Simulation summary

- CaY<sub>2</sub>O<sub>4</sub> [Cmcm, no. 63], yttrium vacancy, under the most favorable growth conditions for the defect: r2SCAN with HSE06 band edges (remark: further charges may be stable) defect formation energy at the valence band maximum (q = -3) 8.57 eV
- SrLaAgSe2S [Cmcm], Ag vacancy, in the growth that favours it most: r2SCAN+rVV10 with HSE06 band edges defect formation energy at the valence band maximum (q = +1) 0.59 eV, defect formation energy at the valence band maximum (q = 0) 0.99 eV, defect formation energy at the valence band maximum (q = -1) 1.50 eV
- antiperovskite Ca<sub>3</sub>BiN [Pm-3m, no. 221], calcium-site lanthanum, under the most favorable growth conditions for the defect: r2SCAN with HSE06 band edges defect formation energy at the valence band maximum (q = +1) -0.90 eV, defect formation energy at the valence band maximum (q = 0) 0.15 eV
- Mg4HgS5 [R3m], interstitial S, in the growth that favours it most: r2SCAN with HSE06 band edges defect formation energy at the valence band maximum (q = +2) 0.65 eV, defect formation energy at the valence band maximum (q = +1) 1.32 eV, defect formation energy at the valence band maximum (q = 0) 1.34 eV, defect formation energy at the valence band maximum (q = -2) 6.12 eV
- tetragonal strontium magnesium tungstate, antisite magnesium on the strontium sublattice, under the most favorable growth conditions for the defect: r2SCAN with HSE06 band edges (remark: further charges may be stable) defect formation energy at the valence band maximum (q = +2) 0.03 eV, defect formation energy at the valence band maximum (q = 0) 1.68 eV, defect formation energy at the valence band maximum (q = -1) 6.30 eV